First-principles data

compound & symmetry & functional & result \\
\hline
chalcopyrite CuGaS2 & I-42d & DFT-LDA & unit cell volume (16 atoms) 287.7 Å³ \\
ZrTiNbN$_{3}$ & Imm2, #44 & CHGNet 0.3.0 (machine-learned potential) & unit cell volume 131.3 Å³; number of formula units Z 2 \\
Cu$_{3}$Zn & P6$_{3}$/mmc, #194 & GGA-PBEsol & unit cell volume (Z = 2) 94.07 Å³ \\
Sn$_{5}$SSe$_{9}$ & P3m1, #156 & rVV10 & unit cell volume 400.1 Å³; number of formula units Z 1; volume per atom 26.67 Å³ \\